First-principles data

LaAg3Si2 in C2/m / DFT-r2SCAN / smallest silicon–silicon separation d_min: 2.30 Å / minimum silver–silicon bond distance d_min: 2.56 Å / minimum lanthanum–silicon bond distance d_min: 3.18 Å
Fe2HfF8 in #121 / r²SCAN+U / minimum iron–fluorine bond distance d_min: 2.00 Å / minimum hafnium–fluorine bond distance d_min: 2.01 Å
B2 ErSb / r²SCAN+rVV10 / minimum erbium–antimony bond distance d_min: 3.24 Å
Cs3CeAc3Te8 in R-3m / r²SCAN+rVV10 / minimum cerium–tellurium bond distance d_min: 3.12 Å / minimum actinium–tellurium bond distance d_min: 3.32 Å / minimum cesium–tellurium bond distance d_min: 3.82 Å
SmBiO3 in C2/m / DFT-r2SCAN / minimum bismuth–oxygen bond distance d_min: 2.17 Å / minimum samarium–oxygen bond distance d_min: 2.36 Å
C14H13Cl2NO4 in #2 / r²SCAN+rVV10 / minimum hydrogen–oxygen bond distance d_min: 0.99 Å / minimum hydrogen–nitrogen bond distance d_min: 1.02 Å / minimum carbon–hydrogen bond distance d_min: 1.08 Å / minimum carbon–oxygen bond distance d_min: 1.21 Å / smallest carbon–carbon separation d_min: 1.33 Å / minimum carbon–nitrogen bond distance d_min: 1.46 Å
Sr2CoFeO6 in #65 / r²SCAN+U / minimum cobalt–oxygen bond distance d_min: 1.82 Å / minimum iron–oxygen bond distance d_min: 1.85 Å / minimum strontium–oxygen bond distance d_min: 2.71 Å
Th2Ni17-type Lu2Fe17 in P63/mmc / DFT-r2SCAN / smallest iron–iron separation d_min: 2.37 Å / minimum lutetium–iron bond distance d_min: 2.91 Å
NpV2PoO8 in #8 / r²SCAN+U / minimum vanadium–oxygen bond distance d_min: 1.70 Å / minimum polonium–oxygen bond distance d_min: 2.11 Å / minimum neptunium–oxygen bond distance d_min: 2.29 Å
Sn2O(CN2) in #56 / DFT-r2SCAN / minimum carbon–nitrogen bond distance d_min: 1.22 Å / minimum tin–oxygen bond distance d_min: 2.11 Å
Zr6CuO in #2 / DFT-r2SCAN / minimum zirconium–oxygen bond distance d_min: 2.21 Å / minimum zirconium–copper bond distance d_min: 2.63 Å
AuAlS2 in #194 / DFT-r2SCAN / minimum gold–sulfur bond distance d_min: 2.30 Å / minimum aluminum–sulfur bond distance d_min: 2.41 Å
PdTi6N4 in #63 / DFT-r2SCAN / minimum titanium–nitrogen bond distance d_min: 2.02 Å / minimum palladium–titanium bond distance d_min: 2.53 Å
C17H17N3O2S in #4 / r²SCAN+rVV10 / minimum carbon–hydrogen bond distance d_min: 1.08 Å / smallest nitrogen–nitrogen separation d_min: 1.14 Å / smallest carbon–carbon separation d_min: 1.33 Å / minimum oxygen–sulfur bond distance d_min: 1.45 Å
C22H22N2O6 in P-1 / r²SCAN+rVV10 / minimum hydrogen–oxygen bond distance d_min: 1.00 Å / minimum hydrogen–nitrogen bond distance d_min: 1.03 Å / minimum carbon–hydrogen bond distance d_min: 1.08 Å / minimum carbon–oxygen bond distance d_min: 1.22 Å / smallest carbon–carbon separation d_min: 1.39 Å
MnCoPt6 in #12 / DFT-r2SCAN / minimum cobalt–platinum bond distance d_min: 2.73 Å / smallest platinum–platinum separation d_min: 2.74 Å / minimum manganese–platinum bond distance d_min: 2.75 Å
Sc3NiC4 in #71 / DFT-r2SCAN / smallest carbon–carbon separation d_min: 1.46 Å / minimum nickel–carbon bond distance d_min: 2.06 Å / minimum scandium–carbon bond distance d_min: 2.35 Å
BaMg2V2O8 in #142 / DFT-r2SCAN / minimum vanadium–oxygen bond distance d_min: 1.70 Å / minimum magnesium–oxygen bond distance d_min: 2.06 Å / minimum barium–oxygen bond distance d_min: 2.75 Å
Mg2CoIr5B2 in #127 / DFT-r2SCAN / minimum iridium–boron bond distance d_min: 2.15 Å / minimum cobalt–iridium bond distance d_min: 2.57 Å / minimum magnesium–boron bond distance d_min: 2.61 Å
Na2YF6 in #189 / DFT-r2SCAN / minimum yttrium–fluorine bond distance d_min: 2.26 Å / minimum sodium–fluorine bond distance d_min: 2.28 Å
Ca2TiPt7P3 in #119 / DFT-r2SCAN / minimum platinum–phosphorus bond distance d_min: 2.29 Å / smallest platinum–platinum separation d_min: 2.77 Å / minimum titanium–platinum bond distance d_min: 2.77 Å / minimum calcium–phosphorus bond distance d_min: 3.02 Å
C12H10CuN4O4 in #14 / r²SCAN+rVV10 / minimum carbon–hydrogen bond distance d_min: 1.08 Å / smallest nitrogen–nitrogen separation d_min: 1.28 Å / minimum oxygen–nitrogen bond distance d_min: 1.29 Å / smallest carbon–carbon separation d_min: 1.39 Å / minimum copper–oxygen bond distance d_min: 1.90 Å
Bi2(SO4)3 in C2/c / DFT-r2SCAN / minimum sulfur–oxygen bond distance d_min: 1.47 Å / minimum bismuth–oxygen bond distance d_min: 2.25 Å
PbPdPaSe3 in #11 / r²SCAN+rVV10 / minimum palladium–selenium bond distance d_min: 2.53 Å / minimum protactinium–selenium bond distance d_min: 2.80 Å / minimum lead–selenium bond distance d_min: 2.98 Å